First-principles data

Within GGA-PBEsol, InBiSb2O6 (space group Pc, No. 7) is found to have a conventional cell volume of 359.9 Å³ and a number of atoms in the cell of 20.